ordered YTe0.5S0.5 [No. 166] by HSE06 hybrid DFT -> unit cell volume (hexagonal axes, 12 atoms) 297.0 Å³
ZrO2 [Pbcn] by DFT (PBEsol) -> unit cell volume (Z = 4) 146.8 Å³
Cu2HgO4 [P-1] by r2SCAN meta-GGA -> unit cell volume 92.05 Å³, number of formula units Z 1
KCaH3 [No. 62] by HSE06 hybrid DFT -> unit cell volume (Z = 4) 353.0 Å³